Simulation summary

K3LuCl6 (R-3) | r2SCAN+rVV10 | electron occupation of the 3p subshell per potassium atom 6.0 | centre of gravity of the occupied K 3p states with respect to the top of the valence band -11.03 eV | electron occupation of the 5d subshell per lutetium atom 1.8 | electron occupation of the 4f subshell per lutetium atom 14 | centre of gravity of the occupied Lu 4f states with respect to the top of the valence band -2.25 eV | electron occupation of the 3p subshell per chlorine atom 5.6